Simulation summary

According to DFT-r2SCAN, the (010) face of monoclinic LaAgW2O8 (silver lanthanum tungstate) in C2/m, no. 12 (terminated by La over 2 O and W) has a filled surface states above valence top of 0.30 eV and a tensile surface stress averaged over directions of -0.1 N/m.